When brucite magnesium hydroxide is calculated with HSE, the calculated least direct gap is 6.45 eV.
We ran r²SCAN on schreibersite (triiron phosphide) and found that its calculated band gap is 0.0 eV.
When a random alloy of ZnIn0.5Al1.5Te4 (I-4) is calculated with r2SCAN+rVV10, the mixing energy is 2.3 meV/atom, the interaction parameter is 0.043 eV per shared site, the density is 5.13 g/cm³ and the volume above Vegard's law is 0.0 %.
We ran r2SCAN+rVV10 on C6H16GeI2P2 (P-1) and found that its electrons per atom (filled shells, Ge 4s) is 1.8, its band centre from the valence band top (filled shells, Ge 4s) is -6.19 eV, its electrons per atom (filled shells, Ge 4p) is 2.2, its electrons per atom (filled shells, C 2p) is 3.5, its electrons per atom (filled shells, P 3p) is 2.8 and its electrons per atom (filled shells, H 1s) is 0.6.
When a substitutional beryllium impurity at the aluminum site neighboring a substitutional carbon impurity at the nitrogen site in wurtzite aluminum nitride is calculated with r²SCAN, the binding energy (positive if they attract) (Be_Al(0) + C_N(0) → Be_Al–C_N(0)) is 1.02 eV, the binding energy (positive if they attract) (Be_Al(-1) + C_N(0) → Be_Al–C_N(-1)) is 0.36 eV and the binding energy (positive if they attract) (Be_Al(-1) + C_N(-1) → Be_Al–C_N(-2)) is -0.82 eV.
We ran r²SCAN on Sc3Zr3MnSb2 (P-62m) and found that its lattice constant a is 7.678 Å, its lattice constant c is 3.991 Å, its density is 5.761 g/cm³, its mean distance to the nearest neighbour is 2.885 Å and its mean distance from Sb to its 9 nearest neighbours is 3.060 Å.
We ran G₀W₀@r2SCAN (with r2SCAN's spin-orbit coupling added) on PoS2 (P-3m1) and found that its calculated least direct gap by G0W0 with spin-orbit coupling is 0.38 eV and its calculated excess of the least direct gap over the band gap by G0W0 with spin-orbit coupling is 0.07 eV.
When IrO2(101) (P42/mnm)/BeO(10-10) (P63mc) is calculated with r2SCAN+rVV10, the shortest distance across is 1.59 Å and the interface dipole is -0.03 eV.
We ran HSE on C4H12Si (No. 62) and found that its calculated least direct gap is 7.21 eV and its calculated band gap with spin-orbit coupling is 7.21 eV.
We ran r2SCAN with HSE06 band edges on a selenium vacancy in ternary skutterudite Ge3Rh2Se3 (at (0.02, 0.19, 0.33), Wyckoff 18f, defect E_form minimized over allowed chemical potentials) and found that its formation energy with Fermi level at valence band top (charge +2) is 2.63 eV, its formation energy with Fermi level at valence band top (charge +1) is 2.60 eV, its formation energy with Fermi level at valence band top (charge 0) is 2.53 eV and its formation energy with Fermi level at valence band top (charge -1) is 3.24 eV.
We ran HSE12 on C6F4I2 (No. 14) (at p = 2 GPa) and found that its calculated smallest direct gap is 4.408 eV.
When BaMgSr (No. 216) is calculated with HISS, the lowest optical phonon at the zone centre (negative if imaginary) is 82.64 cm⁻¹.
We ran HSE on CoSi2Ti2 (No. 12) (remark: doubtful: it includes the strain energy of another functional's geometry) and found that its energy of formation is -0.7 eV/atom.
We ran r2SCAN+U+rVV10 on I8Li2Mn3 (No. 166) and found that its mean spins with what they induce (Mn) is 5 μB.
When non-crystalline La0.4Zr0.31Ti0.29O1.8 is calculated with r2SCAN+rVV10 (remark: a learned potential made the glass; this method failed its lab check; its conductivities tend to be low), the Allen-Feldman thermal conductivity at 300 K is 0.847 W/(m K) and the thermal diffusivity at 300 K is 0.357 mm²/s.
We ran r2SCAN+rVV10 on NaCa2AcS4 (P2/m) and found that its energy above hull is 27 meV/atom, its cohesive energy is 4.98 eV/atom, its density is 3.84 g/cm³ and its formation energy with spin-orbit coupling is -2.270 eV/atom.
We ran r²SCAN on Cu2In3Sr2 (No. 12) and found that its mean Bader charge (Sr) is 1.30 e, its mean Bader charge (Cu) is -0.62 e and its mean Bader charge (In) is -0.45 e.
When CIr (No. 194) is calculated with GGA-PBEsol, the lowest optical phonon at the zone centre (negative if imaginary) is -885.8 cm⁻¹.
We ran r2SCAN+U on GaNiO3 (No. 2) and found that its rms displacement at 298 K (Ni, a) is 0.053 Å, its rms displacement at 298 K (Ni, b) is 0.053 Å, its rms displacement at 298 K (Ni, c) is 0.053 Å, its rms displacement at 298 K (Ga, a) is 0.060 Å, its rms displacement at 298 K (Ga, b) is 0.059 Å and its rms displacement at 298 K (Ga, c) is 0.063 Å.
When Cl4FLi5 (No. 166) is calculated with PET-MAD-S 1.6 (machine-learned potential) (remark: without LO-TO splitting), the top optical phonon is 441 cm-1.
When AmSbSc (No. 129) is calculated with r2SCAN+rVV10, the quadrupole coupling size (Sb) is 28.9 MHz and the highest NQR line (Sb) is 8.67 MHz.
When a phosphorus vacancy in PdP2 (palladium diphosphide) (No. 15) is calculated with r2SCAN with HSE06 band edges (remark: further charges may be stable), the unpaired electrons (charge 0) is 1 and the unpaired electrons (charge -1) is 0.00.
When F5MoPb (No. 15) is calculated with r2SCAN+U, the mean electron mass is 0.97 m_e.
When Mg2N3V (No. 36) is calculated with HSE, the energy of formation is -1.0 eV/atom.